When tetragonal Co34Ga33Zr3 [P4/m, #83] is calculated with r²SCAN, the volume of the conventional unit cell (70 atoms) is 850.5 Å³ and the volume per atom is 12.15 Å³. We ran r²SCAN on cubic Li3NaO2 [Ia-3, #206] and found that its cell volume is 937.9 Å³, its number of formula units Z is 16 and its volume per atom is 9.770 Å³. We ran PET-OMat-S (machine-learned potential) on trigonal Cu2InSb2 [P-3m1, #164] (remark: doubtful: it relaxed to a cell whose proportions differ from the given one's by over 8%) and found that its unit cell volume (5 atoms) is 114.0 Å³. When trigonal BeCd3SeTe3 [P3m1, #156] is calculated with PET-OMat-S (machine-learned potential), the unit cell volume (Z = 1) is 249.5 Å³.